Cd3BeS2Se2 (R3m) by GGA-PBEsol → volume of the conventional unit cell (hexagonal axes, Z = 3) 564.1 Å³
CsPbLuF6 (C2/c) by GGA-PBE → volume of the conventional unit cell 687.2 Å³, number of atoms in the cell 36
NaLaTi2O6 (P4/mmm) by DFT-LDA → volume of the conventional unit cell 112.8 Å³, number of formula units Z 1
L12 Ni3Ge (Pm-3m) by r²SCAN → volume of the conventional unit cell 44.09 Å³, number of formula units Z 1
Ru3TaC4 (Cmmm) by PET-OMAD-S (machine-learned potential) → volume of the conventional unit cell (Z = 2) 159.8 Å³
La2GeI2 (R-3m) by PET-OMat-S+D3(BJ) (machine-learned potential) → volume of the conventional unit cell (hexagonal axes, 15 atoms) 545.4 Å³
shandite Pb2Ni3S2 by GGA-PBEsol → volume of the conventional unit cell (hexagonal axes) 360.6 Å³, number of atoms in the cell 21
calcium peroxide (CaO2) (Immm) by vdW-DF-cx → volume of the conventional unit cell 76.48 Å³, number of formula units Z 2, volume per atom 12.75 Å³